Crystal & Functional & Remark & Result \\
\hline
fcc Th(111)/rhombohedral LaAlO$_3$(0001) interface & r2SCAN+rVV10 & this method failed a lab check: work of separation & work of separation 1.49 J m⁻² \\
Zn(0001)/W$_2$C(101) (ζ-Fe2N structure) interface & r2SCAN+rVV10 & - & work of separation 2.56 J m⁻²; adhesion work (no more than twice the surface energy of the metal) 1.15 J m⁻²; θ$_c$ 0 degrees; equilibrium interface separation d$_{eq}$ 1.77 Å \\
L21 Co$_2$FeAl(100)/MAX-phase Zr$_2$InN(0001) interface & r2SCAN+rVV10 & - & work of separation 4.93 J m⁻²; shortest nearest-neighbor distance across the interface 2.50 Å; V$_{CPD}$ -0.40 eV \\
rock-salt TbTe(100)/hexagonal SrAgP(10$\bar{1}$4) interface & r2SCAN+rVV10 & this method failed a lab check: work of separation & work of separation 0.896 J m⁻² \\
cubic AlP(100)/orthorhombic SrBi$_2$Ta$_2$O$_9$(100) interface & r2SCAN+rVV10 & - & work of separation 2.95 J m⁻²; shortest nearest-neighbor distance across the interface 1.75 Å; interface dipole (ID) 0.86 eV \\
cubic CsF(100)/hexagonal InN(11$\bar{2}$0) interface & r2SCAN+rVV10 & - & work of separation 0.868 J m⁻²; shortest nearest-neighbor distance across the interface 2.31 Å; interface dipole (ID) -3.20 eV \\
c-BN(110)/orthorhombic Rh$_2$O$_3$(001) interface & r2SCAN+rVV10 & - & work of separation 1.97 J m⁻²; shortest nearest-neighbor distance across the interface 1.46 Å; interface dipole (ID) -0.0432 eV \\
hexagonal Sm(0001)/fluorite CaF$_2$(110) interface & r2SCAN+rVV10 & this method failed a lab check: work of separation & work of separation 0.82 J m⁻² \\
F-43m ZnSe(110) on Fm-3m CeO2(110) & r2SCAN+rVV10 & - & work of separation 1.11 J m⁻²; shortest nearest-neighbor distance across the interface 1.96 Å; interface dipole (ID) 2.37 eV \\
hexagonal TaB$_2$(10$\bar{1}$2)/wurtz-stannite Cu$_2$ZnSiS$_4$(110) interface & r2SCAN+rVV10 & this method failed a lab check: work of separation & work of separation 1.90 J m⁻² \\
orthorhombic W$_2$C(010)/cubic RuAl(110) interface & r2SCAN+rVV10 & - & work of separation 4.84 J m⁻²; shortest nearest-neighbor distance across the interface 2.05 Å; V$_{CPD}$ -0.16 eV \\
Cc Cu2SiSe3(010) on F-43m ScPtSb(110) & r2SCAN+rVV10 & - & work of separation 1.19 J m⁻²; shortest nearest-neighbor distance across the interface 2.34 Å; interface dipole (ID) 0.68 eV \\
Sn(100)/Hf-terminated SrHfO$_3$(010) (orthorhombic perovskite structure) interface & r2SCAN+rVV10 & this method failed a lab check: a work of adhesion's change between two substrates & work of separation 0.70 J m⁻²; adhesion work (no more than twice the surface energy of the metal) 0.70 J m⁻²; θ$_c$ 80 degrees \\
Ru(0001)/HfN(001) (rock salt structure) interface & r2SCAN+rVV10 & - & work of separation 3.87 J m⁻²; adhesion work (no more than twice the surface energy of the metal) 3.87 J m⁻²; θ$_c$ 78.8 degrees; equilibrium interface separation d$_{eq}$ 2.33 Å \\
cubic TiC(100)/trigonal CaMg$_2$As$_2$(0001) interface & r2SCAN+rVV10 & this method failed a lab check: work of separation & work of separation 1.17 J m⁻² \\
cubic NaCl(100)/cubic ZnS(110) interface & r2SCAN+rVV10 & - & work of separation 0.211 J m⁻²; shortest nearest-neighbor distance across the interface 2.53 Å; interface dipole (ID) -0.917 eV \\
Pnma PtGe(001) on P213 ZrOS(100) & r2SCAN+rVV10 & this method failed a lab check: work of separation & work of separation 1.66 J m⁻² \\
Al(001) on TiSi(001) (FeB structure) & r2SCAN+rVV10 & this method failed its lab check & work of separation 2.33 J m⁻²; adhesion work (no more than twice the surface energy of the metal) 2.33 J m⁻²; θ$_c$ 18 degrees \\
fluorite-type NiSi$_2$(111)/trigonal SnSe$_2$(0001) interface & r2SCAN+rVV10 & this method failed a lab check: work of separation & work of separation 0.78 J m⁻² \\
Pm-3m YPd3(100) on Fm-3m TiN(100), fit 2 & r2SCAN+rVV10 & - & work of separation 2.16 J m⁻²; shortest nearest-neighbor distance across the interface 2.23 Å; V$_{CPD}$ 2.00 eV \\
R3m NiS(11-20) on Im-3m K(110) & r2SCAN+rVV10 & - & work of separation 1.70 J m⁻²; shortest nearest-neighbor distance across the interface 2.93 Å; V$_{CPD}$ 3.29 eV \\
fcc Al(111)/orthorhombic Ag$_3$Sn(100) interface & r2SCAN+rVV10 & - & work of separation 1.60 J m⁻²; shortest nearest-neighbor distance across the interface 2.67 Å; V$_{CPD}$ -0.539 eV \\
marcasite-type CuSe$_2$(101)/cubic TaN(100) interface & r2SCAN+rVV10 & - & work of separation 1.83 J m⁻²; shortest nearest-neighbor distance across the interface 2.63 Å; V$_{CPD}$ 2.16 eV \\
tetragonal SrO$_2$(001)/cubic Si(100) interface & r2SCAN+rVV10 & - & work of separation 3.76 J m⁻²; shortest nearest-neighbor distance across the interface 1.58 Å; interface dipole (ID) -1.02 eV \\